Calculated properties

Formula	Symmetry	Theory	Result
KPu2F11	Ibam, no. 72	r2SCAN+U	unit-cell volume 1100 Å³; number of atoms in the cell 56; volume per atom 19.64 Å³
GaAl3As2P2	Pm, no. 6	LAK	unit-cell volume 177.4 Å³; number of formula units Z 1
In4Ga2Al2Sb3As5	Pm, no. 6	PET-OMAD-S (machine-learned potential)	unit-cell volume (16 atoms) 444.3 Å³
CaCu2GaGe	I4mm, no. 107	DFT-LDA	unit-cell volume (10 atoms) 166.0 Å³
Sn2GeSTe2	P3m1, no. 156	PET-MAD-S 1.6 (machine-learned potential)	unit-cell volume (6 atoms) 174.2 Å³
CaCoAgGe2	F222, no. 22	GGA-PBEsol	unit-cell volume 356.4 Å³; number of formula units Z 4; volume per atom 17.82 Å³
Mn4Ru8SbAs3	Pm-3m, no. 221	BEEF-vdW	unit-cell volume 227.1 Å³; number of atoms in the cell 16
KBaAgVSe4	I-4	HSE	unit-cell volume 473.0 Å³; number of atoms in the cell 16
ThSeF2	Pmmn, no. 59	SevenNet-0+D3(BJ) (machine-learned potential)	unit-cell volume 139.0 Å³; number of atoms in the cell 8; volume per atom 17.37 Å³
Ru5Ni3Ge4	Pmm2, no. 25	SevenNet-l3i5 (machine-learned potential)	unit-cell volume (12 atoms) 161.4 Å³; volume per atom 13.45 Å³
NaTl3Np2Te6	C2/m, no. 12	r2SCAN+rVV10	unit-cell volume 831.1 Å³; number of atoms in the cell 24
Ti2MoAl	Fm-3m, no. 225	DFT-LDA	unit-cell volume (Z = 4) 241.9 Å³
C2H3CuClN	P21/m, no. 11	rVV10	unit-cell volume 202.8 Å³; number of formula units Z 2; volume per atom 12.67 Å³
Hf3Mo3AsP2	P-62m	r²SCAN	unit-cell volume (9 atoms) 144.8 Å³
ErY3Cr16P4	P6/mmm, no. 191	GGA-PBE	unit-cell volume 348.5 Å³; number of atoms in the cell 24; volume per atom 14.52 Å³
CaNi2Sn	P63/mmc, no. 194	r²SCAN	unit-cell volume 157.5 Å³; number of formula units Z 2
PdAsSe	Pca21, no. 29	r²SCAN	unit-cell volume 231.8 Å³; number of formula units Z 4
BaGa2O4	Fd-3m	GGA-PBEsol	unit-cell volume (Z = 8) 751.4 Å³; volume per atom 13.42 Å³
rutile FeF2	P42/mnm	optB88-vdW	unit-cell volume (6 atoms) 73.26 Å³
LuYIr6BC3	P-6m2, no. 187	SevenNet-l3i5 (machine-learned potential)	unit-cell volume (Z = 1) 158.3 Å³
Mg3Sc2Os	P4/mmm	r²SCAN	unit-cell volume (Z = 1) 126.1 Å³
VBe4C3	P63/mmc, no. 194	r²SCAN	unit-cell volume (Z = 2) 116.8 Å³
Ge3SnSi2N8	R-3m, no. 166	r²SCAN	unit-cell volume (hexagonal axes) 414.5 Å³; number of formula units Z 3; volume per atom 9.869 Å³
PdNb2S3Se3	Cm	rev-vdW-DF2	unit-cell volume 368.7 Å³; number of formula units Z 2; volume per atom 20.48 Å³